Formula; Space group; Functional; Remark; Pugh's ductility index (B/G); Longitudinal wave speed c_L [km/s]; Shear wave velocity [km/s]; Debye velocity [km/s]; Debye temperature θ_D [K]; Theoretical minimum κ_L [W/mK]
GaRhGe2; Cmcm, orthorhombic; r²SCAN; metallic, and in good metals electrons carry most of the heat; 2.19; 4.95; 2.64; 2.95; 345; 0.88